Simulation summary

[r2SCAN+rVV10] film of bcc cesium(100) on cubic tantalum carbide (100): ideal work of separation = 0.51 J m-2, shortest interatomic distance across the interface = 3.42 angstrom, ΔΦ (Cs relative to TaC) = -1.67 eV
[MACE-MPA-0 (machine-learned potential)] rhombohedral HgAsP in No. 160: lowest zone-centre optic mode frequency (negative when imaginary) = 22.66 cm-1
[DFT-r2SCAN] orthorhombic In2(TeO3)3 in No. 62: G-modulus = 33 GPa, elastic modulus (E) = 84 GPa
[DFT-r2SCAN] orthorhombic Mg2AuGa3 in No. 25: Fermi-level DOS projected onto Au 5d orbitals (per eV per Au atom) = 0.065, Fermi-level DOS projected onto Ga 4s orbitals (per eV per Ga atom) = 0.056, Fermi-level DOS projected onto Ga 4p orbitals (per eV per Ga atom) = 0.35
[r2SCAN+SOC] monoclinic FePTe in No. 14 (remark: The undoped crystal's own electrons and holes change the coefficient by 10 μV/K or more up to 10¹⁹ per cm³ at 900 K, and the second set's often at heavier doping and lower temperature too. Those values, of which some even have their sign reversed, hang on the gap, and on giving electrons and holes the same relaxation time. r2SCAN usually makes a gap too narrow): undoped conductivity σ divided by scattering time τ at 600 K = 0.00075 ×10¹⁸ per Ω m s, undoped conductivity σ divided by scattering time τ at 900 K = 0.038 ×10¹⁸ per Ω m s
[DFT-r2SCAN] hexagonal SrPdCu4 in No. 187: G-modulus = 39.6 GPa, elastic modulus (E) = 105 GPa, Poisson's ratio ν = 0.33, density ρ = 7.66 g/cm3, bulk modulus B = 98.8 GPa, universal anisotropy index A^U = 0.15
[r2SCAN+rVV10] Im-3m W(110) on C2/m GaTe(20-1) (remark: this method failed a lab check: work of separation): ideal work of separation = 1.52 J m-2
[DFT-PBEsol] rhombohedral W2Co3Ni3 in No. 155, biaxially strained by +0.75% in the (0001) plane: density of states within about 0.2 eV of the Fermi energy = 0.764 states/eV per atom, total energy per atom referenced to zero strain = 1.764 meV per atom, mean in-plane stress σ∥ (positive = tensile) = 3.287 GPa
[WC] VPd3 in Pm-3m, spins parallel: density of states within about 0.4 eV of the Fermi energy = 1.000 states/eV per atom, spin polarization around the Fermi energy = 75.56 %, highest spin moment of any atom = 1.300 μ_B
[DFT-r2SCAN] tetragonal CuAgZn2 in No. 123, (102) facet, outermost layer Zn, subsurface CuAg: mean in-plane tensile surface stress = 2.5 N/m
[r2SCAN+rVV10] trigonal MnTaTe4 in No. 164: G-modulus = 15.6 GPa, elastic modulus (E) = 40.0 GPa, Poisson's ratio ν = 0.28, density ρ = 7.56 g/cm3, bulk modulus B = 26.2 GPa, universal anisotropy index A^U = 3.8
[DFT-r2SCAN] Co3Ga2Ge2 in Immm, (101) surface, ending in Ge over Co: local magnetic moment of the topmost Co atoms = 1.34 μ_B